Calculated properties

We ran PET-OMat-S+D3(BJ) (machine-learned potential) on In5AlN6 (space group P2/m) and found that its volume of the unit cell is 144.2 Å³ and its number of formula units Z is 1.